DFT results

Within DFT-LDA, Ta3NbP4 (space group C2) is found to have a unit cell volume of 243.3 Å³ and a number of formula units Z of 2.